formula & space group & theory & result \\
\hline
orthorhombic HfZr$_2$PdCu$_2$Al$_3$ & Amm2 & DFT-r2SCAN & resistivity–mean free path product along the worst axis 40.3 ×10⁻¹⁶ Ω m² \\
Fe2Pt9In & P4/mmm & DFT-r2SCAN & resistivity–mean free path product along the worst axis 21.0 ×10⁻¹⁶ Ω m² \\
ScVRh4Ga2 & P4/mmm & DFT-r2SCAN & resistivity–mean free path product along the worst axis 21.7 ×10⁻¹⁶ Ω m²; transport spin polarization 19 % \\
orthorhombic Y$_6$Cu$_5$Au & Cmmm & DFT-r2SCAN & resistivity–mean free path product along the worst axis 15.9 ×10⁻¹⁶ Ω m² \\